We ran DFT-r2SCAN on ordered MgP0.5Sb1.5 in Cmc2_1 and found that its density is 3.945 g/cm³, its mean distance to the nearest neighbour is 2.622 Å, its lattice constant a is 13.56 Å, its lattice constant b is 7.680 Å, its lattice constant c is 7.190 Å and its mean distance from the Sb site to its first shell of neighbours is 2.558 Å.

When the 121Sb Mössbauer effect in ordered LaPd3Sb0.5P0.5 in Pmmn is calculated with DFT-r2SCAN, the isomer shift against InSb (Sb) is 2.49 mm/s, the quadrupole coupling (Sb) is 2.77 mm/s, the field gradient Vzz (Sb) is 6.32 ×10²¹ V/m² and the field gradient's asymmetry (Sb) is 0.98.

We ran DFT-r2SCAN on LiAgPu2S4 in P2/m and found that its effective density of valence states at 300 K is 1.7e+19 per cm³, its distance to the next valence band of its spin is 0.13 eV and its distance to the valence top of the other spin is 1.13 eV.

We ran DFT-r2SCAN on Sc4Ir5Zn in P4/mmm and found that its states at Fermi level with spin-orbit coupling is 0.22 per eV per atom and its cohesive energy with spin-orbit coupling is 5.88 eV/atom.

When amorphous 83SiO2·17P2O5 is calculated with r2SCAN+rVV10 (remark: a learned potential made the glass; this method failed its lab check; its conductivities tend to be low), the Allen-Feldman thermal conductivity (600 K) is 0.959 W/(m K).

When C10H14N2NiO6 in P2_1 is calculated with r2SCAN+rVV10, the energy above hull is 136 meV/atom, the cohesive energy is 4.78 eV/atom and the density is 1.66 g/cm³.

When CaSc2Po4 in P2/m is calculated with DFT-HSE06, the theoretical band gap is 0.6 eV.

When Sr2LaPd9 in P63/mmc is calculated with DFT-r2SCAN, the states at the Fermi level is 0.53 per eV per atom.

We ran r2SCAN+rVV10 shifted to the HSE06 gap on Ba2GeTe4 in Ama2 and found that its refractive index at 589 nm (along a) is 3.28, its refractive index at 589 nm (along b) is 3.15 and its refractive index at 589 nm (along c) is 3.32.

We ran a hydrogen-like model (on r2SCAN+rVV10's band mass) on interstitial F in MgHgSeS in R3m (remark: a hydrogen-like estimate) and found that its defect's acceptor level, above the valence-band top is 0.06 eV and its defect's deepest level, from the nearer band edge is 0.06 eV.

When SrLaCuTe3 in Cmcm is calculated with r2SCAN+rVV10, the formation energy is -1.5 eV/atom.

When YTiNb2Ge2 in P4mm is calculated with DFT-r2SCAN, the resistivity times mean free path, ρλ (along c) is 20.19 10⁻¹⁶ Ω m².